First-principles data

Within r2SCAN, Zn3Y2Sr (P4/mmm, tetragonal) is found to have a volume-normalised absorption cross-section of a small spherical particle in water over 400–700 nm of 20 μm²/μm³ and a volume-normalised absorption cross-section of a small spherical particle in water over 700–1350 nm of 7.2 μm²/μm³.

Within r²SCAN+rVV10, La4CBiSb (Cmcm, orthorhombic) is found to have a total spin moment M_spin with spin–orbit coupling (SOC) of 1.23 μB per formula unit.

Within PBEsol, VMgNaO4 (Cmcm, orthorhombic) is found to have a bulk modulus of 92 GPa.

Co4N (Pm-3m) (-2% uniaxial strain along [001]) was studied in PBEsol+DMFT, where its highest long-lived on-site d-electron moment in the paramagnetic (PM) phase equals 1.694 μ_B and its maximum instantaneous local moment of a d shell equals 1.902 μ_B.

Within r2SCAN, IrIn2O6 (Pnnm, orthorhombic) (remark: may be too low, without LO-TO splitting) is found to have a frequency of the highest phonon mode of 742 cm⁻¹.

Within PET-OMAD-S (machine-learned potential), Zn2ZrGe (I4/mmm, tetragonal) is found to have an E_form of -0.35 eV/atom.

Within r2SCAN, the Sc3GeTe2(0 1 0) surface (Fddd, orthorhombic) is found to have a workfunction of 3.60 eV.

Mg5CaP4 (P-3m1, trigonal) (evaluated at temperature T = 300 K) was studied in r2SCAN, where its lattice thermal conductivity (kL) equals 3.0 W m-1 K-1, its lattice contribution to thermal conductivity in the isotopically pure limit equals 3.0 W m-1 K-1, its lattice thermal conductivity κL for 100 nm grains equals 2.4 W m-1 K-1, its lattice component of thermal diffusivity equals 1.7 mm²/s, its isochoric volumetric heat capacity equals 1.80 MJ/(m³ K) and its heat-capacity-weighted anharmonic phonon linewidth as a percentage of frequency equals 3.0.

ScCuSeS (C2/m, monoclinic) (evaluated at temperature T = 300 K) was studied in r2SCAN, where its 50% thermal conductivity accumulation frequency equals 40 cm⁻¹ and its 90% thermal conductivity accumulation frequency equals 102 cm⁻¹.

Within r2SCAN, Cu4BaSi2 (I4/mcm, tetragonal) is found to have a mean net atomic charge of Ba from Bader analysis of 1.17 e, a mean net atomic charge of Cu from Bader analysis of -0.14 e and a mean net atomic charge of Si from Bader analysis of -0.30 e.

Free holes in AgNa3O2 (Ibam, orthorhombic) was studied in r²SCAN + spin-orbit coupling, where its peak τ-scaled power factor σS²/τ at room temperature equals 7.5 ×10¹⁰ W/(m K² s), its peak τ-scaled power factor σS²/τ at 600 K equals 22 ×10¹⁰ W/(m K² s) and its peak τ-scaled power factor σS²/τ at 900 K equals 33 ×10¹⁰ W/(m K² s).

CrHoBr6 (C2, monoclinic) was studied in r²SCAN+U+rVV10, where its in-plane hole effective mass equals 3.6 m_0, its valence-band density-of-states effective mass equals 2.7 m_0, its effective density of states in the valence band at room temperature equals 1.1e+20 cm^-3, its splitting between the top valence band and the next same-spin band equals 0.05 eV and its magnitude of the VBM offset between spin channels equals 0.08 eV.

chalcopyrite InCuTe2 (uniaxial strain ε = -1% along [100]) was studied in PBEsol, where its min. optical phonon freq. at Γ (imag. as negative) equals 47.84 cm⁻¹.

Within r2SCAN, CdO2H2 (Cm, monoclinic) is found to have a mh at 2° to [001] of 1.3 m_0, a hole effective mass at 2° from the normal to the bc plane of 4.1 m_0 and an effective mass of holes in the b direction of 6.3 m_0.

Within r2SCAN, Sr3Ag4Sn2 (C2/m) is found to have a R(450 nm) of 51 %, a R(550 nm) of 57 %, a R(633 nm) of 57 % and a R(650 nm) of 55 %.

sodalite-type Al6Ca4O12S (I-43m, cubic) (temperature: 300, mass of: Ca, mass: 87.6) was studied in Boltzmann equation in r²SCAN, with Ca's mass set to 87.6, where its mean relative phonon linewidth at room temperature (BTE, r2SCAN, one element's mass changed) equals 1.87 %.

UIrGe (Pnma) was studied in r2SCAN, where its density of states at the Fermi level equals 0.49 per eV per atom.

Within r²SCAN+rVV10, TaCu3Te3S (R3m, rhombohedral) (evaluated at temperature T = 300 K) is found to have a 50% thermal conductivity accumulation frequency of 34 cm⁻¹ and a 90% thermal conductivity accumulation frequency of 57 cm⁻¹.

inyoite (CaB3O3(OH)5·4H2O) was studied in vdW-DF-cx (remark: it relaxed far from the starting structure), where its c33 equals 50.8 GPa, its c44 equals 24.6 GPa and its c66 equals 19.0 GPa.

GaSnNbO6 (I-4) was studied in r2SCAN, where its bulk modulus equals 206 GPa.

PbSrS2 (P4/mmm, tetragonal) was studied in r²SCAN shifted to the HSE06 gap + spin-orbit coupling, where its calculated E_onset − Eg equals 0.10 eV, its E_onset (direct absorption, α = 10/μm) equals 1.79 eV, its linear absorption coefficient (direct transitions, 589 nm) equals 19 per μm and its ideal solar conversion efficiency of a 0.5 micron thick PV cell without phonon-assisted absorption equals 17.9 %.

ThP (100) (Fm-3m) on MoB2 (10-11) (R-3m) was studied in r²SCAN+rVV10, where its work of separation (WoS) equals 2.65 J/m², its shortest interatomic distance across the interface equals 2.12 Å and its work function of the film minus that of the substrate equals -1.51 eV.

Ag4Zn8Al (Pmm2) was studied in r2SCAN, where its plasma frequency ωp equals 6.61 eV, its rms electron group velocity at EF equals 10.7 ×10⁵ m/s, its bulk resistivity × electron mean free path equals 12.6 ×10⁻¹⁶ Ω m², its minimum unscreened plasma frequency equals 5.54 eV, its largest intraband plasma frequency equals 7.52 eV and its resistivity–mean free path product along the best axis equals 10.3 ×10⁻¹⁶ Ω m².

Within PBE0, N on O's site next to Nb on Zr's site in monoclinic ZrO2 (P21/c) (remark: N_O–Nb_Zr(+6) may not be converged; N_O–Nb_Zr(+5) may not be converged) is found to have a charge-state transition level (+6/+5) referenced to the VBM of 1.35 eV.

C11H11ClNO5Re (Pc, monoclinic) was studied in r²SCAN+rVV10, where its E_form equals -0.39 eV/atom.

Within r2SCAN, LaCu5Al7 (Imm2) is found to have an elastic constant C44 of 70.1 GPa, an elastic constant C55 of 77.4 GPa and an elastic constant C66 of 78.0 GPa.

D019 Cd3Mg (P63/mmc, hexagonal) was studied in r2SCAN (remark: metallic, and in good metals electrons carry most of the heat), where its ratio of bulk modulus to shear modulus equals 3.35, its longitudinal speed of sound equals 3.25 km s⁻¹, its transverse elastic wave velocity vt equals 1.50 km s⁻¹, its average sound velocity equals 1.69 km s⁻¹, its ΘD equals 183 K and its minimum phonon thermal conductivity equals 0.46 W m-1 K-1.

Within r2SCAN, BaMg2Ag (R3m) is found to have a Re εr at 633 nm wavelength of -7.7 and an imaginary part of the dielectric constant at a wavelength of 633 nm of 5.2.

The Cd_Sb defect in PdHfSb (Pnma, orthorhombic) (substituted fraction x = 1/8) was studied in HSE06, where its substitutional energy equals 1.11 eV.

Zn2Cu6Pd (C2/m, monoclinic) was studied in r2SCAN, where its Pd 4d projected DOS at the Fermi level (states/eV per Pd atom) equals 0.20, its Cu 3d projected DOS at the Fermi level (states/eV per Cu atom) equals 0.092 and its Zn 3d projected DOS at the Fermi level (states/eV per Zn atom) equals 0.008.

Within vdW-DF3-opt1, the Re_Mo defect in MoNbGe4 (C2/m, monoclinic) (substituted fraction x = 1/6) is found to have an electronic density of states near the Fermi level (within about 0.4 eV) of 0.340 states/eV per atom.

Within HSE06 + spin-orbit coupling, CB electrons in SnCa2O2S2 (C2/m, monoclinic) is found to have a S (300 K, doping 1e+18 cm⁻³) of -620 μV K⁻¹, a S (300 K, doping 1e+19 cm⁻³) of -422 μV K⁻¹, a S (300 K, doping 1e+20 cm⁻³) of -230 μV K⁻¹ and a S (300 K, doping 1e+21 cm⁻³) of -67 μV K⁻¹.